DFT results

When In5O9Y in Cm is calculated with r²SCAN (remark: doubtful: the cell and its end members may not have kept one structure), the ΔE_mix vs. C2/m Y2O3 and C2/m In2O3 is 0.720 meV/atom.